Computed values

(1 1 0) AlMgNiPt surface (F-43m), thickness t = 4.3 Å; r²SCAN+rVV10 (remark: doubtful); electronic density of states near the Fermi level (within about 0.2 eV): 0.532 states/eV per atom